Calculated properties

trigonal Ni2PtAl3 (space group P3m1) / r²SCAN+rVV10 / cell volume V (Z = 1): 79.80 Å³ / volume per atom: 13.30 Å³
monoclinic V2O3(OH) (space group Pm) / r²SCAN+U / unit cell volume (7 atoms): 63.63 Å³ / volume per atom: 9.090 Å³
orthorhombic AuLi2Cl3 (space group Cmcm) / PBEsol / unit cell volume: 442.1 Å³ / number of formula units Z: 4
triclinic Ni16HfSi15O48 (space group P1) / r²SCAN+U / cell volume V: 838.4 Å³ / number of atoms in the cell: 80
tetragonal Hg2SnGeAs4 (space group I-42m) / LDA / cell volume: 416.4 Å³ / number of atoms in the cell: 16 / volume per atom: 26.02 Å³
monoclinic La2Si2O7 (space group C2/m) / PBEsol / unit cell volume (22 atoms): 320.0 Å³
hexagonal Ti6LiAs2 (space group P-62m) / PBEsol / cell volume (Z = 1): 138.5 Å³
HfTaV2Ge2 (space group P4mm) / PBEsol / conventional cell volume: 92.67 Å³ / number of atoms in the cell: 6 / volume per atom: 15.44 Å³
TiGeC2 (space group P63mc) / PBEsol / unit cell volume (8 atoms): 99.33 Å³ / volume per atom: 12.42 Å³
orthorhombic Ca2TiO4 (space group Pbam) / r2SCAN / conventional cell volume (Z = 2): 169.3 Å³
monoclinic Mg2GaAl3O8 (space group C2/m) / MACE-MPA-0 (machine-learned potential) / unit cell volume: 275.2 Å³ / number of formula units Z: 2
rhombohedral Co5Pt2Ni (space group R3m) / EAM (force field) / unit-cell volume (hexagonal axes): 289.4 Å³ / number of atoms in the cell: 24
orthorhombic NaH2F3 (space group Pnma) / r2SCAN / unit cell volume: 260.4 Å³ / number of formula units Z: 4
Sn3Pb3Si2 (space group P3m1) / r2SCAN / unit-cell volume (Z = 1): 269.2 Å³
monoclinic Cu2SiSe3 (space group Cc) / r2SCAN / unit cell volume: 495.8 Å³ / number of formula units Z: 4
SrAg2PtGe (space group I4mm) / r2SCAN / cell volume V: 212.7 Å³ / number of atoms in the cell: 10
orthorhombic Mo2CSi (space group Pmn21) / r2SCAN / conventional cell volume (Z = 2): 103.0 Å³ / volume per atom: 12.87 Å³
rhombohedral IrPd (space group R-3m) / vdW-DF2 / unit cell volume (hexagonal axes): 97.44 Å³ / number of formula units Z: 3
rhombohedral SiI3 (space group R-3) / r²SCAN+D3(BJ) / cell volume (hexagonal axes, 24 atoms): 1002 Å³
orthorhombic LaMoN3 (space group Pmc21) / HSE06 / volume of the unit cell (Z = 2): 136.8 Å³
monoclinic AgBi3O6 (space group P2/m) / LDA / unit cell volume (10 atoms): 149.3 Å³
hexagonal MgSiN2 (space group P-6m2) / PET-OMat-S (machine-learned potential) / unit-cell volume (4 atoms): 40.35 Å³
rutile TiO2 (space group P42/mnm) / r2SCAN / unit cell volume: 62.64 Å³ / number of formula units Z: 2
orthorhombic Ni4GaAlSn2 (space group Pmmm) / r2SCAN / volume of the conventional unit cell (8 atoms): 109.4 Å³